Within r²SCAN, Hf2AsPS2 (Imm2) is found to have a G-modulus of 80.0 GPa, a Young's modulus of 196 GPa, a ν of 0.23, a calculated density of 7.98 g/cm³, an inverse volume compressibility of 118 GPa and an AU of 0.39.
Within r²SCAN, MnMgLaGe2 (I-4m2) is found to have a G-modulus of 53.7 GPa, a Young's modulus of 129 GPa, a ν of 0.20, a calculated density of 5.77 g/cm³, an inverse volume compressibility of 72.1 GPa and an AU of 0.08.